Simulation summary

| Crystal | Space group | System | Theory | Formation energy [eV] |
|---|---|---|---|---|
| β-Cu2V2O7 | C2/c | neutral O vacancy, site 8f at 0.23 0.1 0.86, O-rich | r²SCAN | 2.29 |
| CuZn2AlSe4 | I-42m | neutral Zn-site vacancy (V_Zn), Zn-rich | r²SCAN | 2.39 |